{"formula": "Be1 Mg5 S1 Se5", "sg": "R3", "xc": "vdW-DF3-opt2", "calculated smallest direct gap [eV]": 2.800}
{"formula": "Ge1 K1 S3 V1", "sg": "P21/m", "xc": "r²SCAN", "magnetic moment [μB/atom]": 0.33}